Simulation summary

CaMg7WO4(SO4)7 (P1)
functional: r2SCAN0
cell volume (Z = 1): 552.5 Å³

Pb2SSe (Pmm2)
functional: revPBE
cell volume: 120.3 Å³
number of formula units Z: 1
volume per atom: 30.07 Å³

Ca6La14BeSn7O42 (P1)
functional: hybrid DFT (HSE06)
cell volume (Z = 1): 996.1 Å³

Ni2MnAl (Fm-3m)
functional: r2SCAN+rVV10
cell volume: 189.9 Å³
number of atoms in the cell: 16

Ca3YIn4 (P4/mmm)
functional: DFT (r2SCAN)
cell volume (8 atoms): 222.6 Å³

Sc2AlGaO6 (R3)
functional: SevenNet-0 (machine-learned potential)
cell volume (hexagonal axes, 30 atoms): 316.2 Å³

K2TeAt6 (I4/m)
functional: DFT (PBEsol)
cell volume: 776.2 Å³
number of atoms in the cell: 18
volume per atom: 43.12 Å³

Al3Ge10P3 (Pmm2)
functional: r2SCAN+rVV10
cell volume: 349.3 Å³
number of formula units Z: 1

Cs2LiAlF6 (Fm-3m)
functional: hybrid DFT (HSE06)
cell volume (40 atoms): 622.8 Å³

NaSr2Pb2B3N6 (Fmmm)
functional: DFT (r2SCAN)
cell volume (Z = 4): 862.5 Å³

Cd8S6TeSe (Pm)
functional: DFT-LDA
cell volume: 412.6 Å³
number of formula units Z: 1
volume per atom: 25.79 Å³

C7H5N3S6 (P-1)
functional: HSE06+D3
cell volume (Z = 2): 596.7 Å³
volume per atom: 14.21 Å³

NaAgPtH6 (P312)
functional: M06-SX
cell volume: 103.7 Å³
number of atoms in the cell: 9

Ru2Co2PtNi (P4/mmm)
functional: DFT (r2SCAN)
cell volume (6 atoms): 77.09 Å³

V8Mo (I4/mmm)
functional: MACE-MPA-0 (machine-learned potential)
cell volume: 244.6 Å³
number of formula units Z: 2

Sr3Cu2Fe2O5Se2 (I4/mmm)
functional: DFT (r2SCAN)
cell volume: 425.3 Å³
number of formula units Z: 2

Rb4TeSSe4 (Cm)
functional: DFT (PBEsol)
cell volume: 656.7 Å³
number of formula units Z: 2

V3Mn (Cmmm)
functional: DFT (PBEsol)
cell volume (8 atoms): 97.39 Å³
volume per atom: 12.17 Å³

BaLaNS (Pca21)
functional: DFT (PBEsol)
cell volume (16 atoms): 436.0 Å³

LuInSb2O8 (Cm)
functional: DFT (r2SCAN)
cell volume: 347.4 Å³
number of atoms in the cell: 24

rock-salt yttrium phosphide (Fm-3m)
functional: MACE-MPA-0 (machine-learned potential)
cell volume: 182.2 Å³
number of atoms in the cell: 8

lithium nickel phosphate (Imma)
functional: r2SCAN+U
cell volume: 247.5 Å³
number of atoms in the cell: 28
volume per atom: 8.840 Å³

Ho3RuPt2 (P4/mmm)
functional: DFT (r2SCAN)
cell volume (6 atoms): 120.1 Å³
volume per atom: 20.02 Å³

CdZn3S4 (R3m)
functional: Stillinger-Weber (force field)
cell volume (hexagonal axes): 503.1 Å³
number of formula units Z: 3